Crystal & Symmetry & System & Theory & Remark & Result \\
\hline
In$_3$O$_6$Sn & R-3 & - & r2SCAN & - & net transport spin polarization along the majority-spin direction 0.00 %; smallest principal plasma frequency 3.51 eV; plasma frequency maximized over polarization directions 3.62 eV; ρ × λ 34.8 10⁻¹⁶ Ω m²; resistivity–mean free path product along the most favorable axis 34.2 10⁻¹⁶ Ω m²; highest ρλ among the transport axes 36.1 10⁻¹⁶ Ω m² \\
CaRuZn & Imma & - & PET-OMAD-S (machine-learned potential) & - & lowest Γ-point phonon frequency excluding acoustic modes (imaginary reported as negative) 132.1 cm⁻¹ \\
LuMoN$_2$ & R-3m & - & PET-OMAD-S (machine-learned potential) & - & bulk modulus B$_0$ 235 GPa \\
Ba$_2$CaCl$_2$O$_2$ & I4/mmm & - & r²SCAN+SOC & - & valence-band spin splitting Δ$_v$ 0.00 meV; valence-band spin-splitting strength α$_v$ 0.00 eV Å; magnitude of the conduction-band spin splitting 0.00 meV; CB spin-splitting coefficient α 0.00 eV Å \\
Al$_2$As$_3$In$_4$P$_3$ & P3m1 & - & PBEsol & - & mean atomic volume 24.9 A^3/atom \\
Al$_2$B$_4$Hf$_3$ & R32 & +1.6% axial strain in the [1-100] direction & r2SCAN & - & lowest Γ-point phonon frequency excluding acoustic modes (imaginary reported as negative) 112.7 cm⁻¹ \\
Ba$_3$Sn$_2$Zn$_2$ & C2/m & - & r2SCAN & - & elastic stiffness constant C$_{46}$ -3.0 GPa \\
B$_4$CaNb & P6/mmm & - & r2SCAN & - & lowest Γ-point phonon frequency excluding acoustic modes (imaginary reported as negative) 207.0 cm⁻¹ \\
Cs$_5$CuO$_2$Po & P4/mmm & - & r²SCAN+rVV10 & - & mean atomic volume 37.3 A^3/atom \\
Al$_3$CaLaO$_7$ & P2$_1$ & - & r2SCAN & - & hull distance 10 meV atom⁻¹; atomisation energy per atom 6.49 eV/atom; density ρ 3.93 g cm⁻³ \\
Cd$_4$Se$_5$Zn & R3m & V$_{\mathrm{Se}}$ center, 3a (0, 0, 0.45) & HSE06 & further charges may be stable & (2+/0) level relative to the valence band maximum 1.33 eV; (2+/0) level's depth below the conduction band minimum 0.24 eV \\
AlCeRh & Pnma & - & r2SCAN & - & formation enthalpy -0.88 eV/atom \\
cubic BaSe(100) on a CdSb-type ZnAs(100) substrate & - & - & r²SCAN+rVV10 & - & work of separation (WoS) 0.339 J/m2; shortest interatomic distance across the interface 3.30 Å; interfacial dipole shift -0.625 eV \\
BaNi2S4 & P21/m & - & r2SCAN & - & rms displacement u$_{rms}$ of Ba along [100] at T = 298 K 0.099 Å; rms vibrational amplitude of Ba in the b direction at 298 K 0.104 Å; Ba c-axis RMS displacement at 298 K 0.106 Å; rms displacement u$_{rms}$ of Ni along [100] at T = 298 K 0.080 Å; rms vibrational amplitude of Ni in the b direction at 298 K 0.080 Å; Ni c-axis RMS displacement at 298 K 0.096 Å \\
carbon dioxide & P4$_2$/mnm & at 3 GPa & HSE06+D3 & - & calculated E$_{gap}$ 8.47 eV \\
Mn5Si3-type pentatitanium trisilicide & - & - & SCAN & - & site-resolved spin magnetic moment of Ti 0.00 μB \\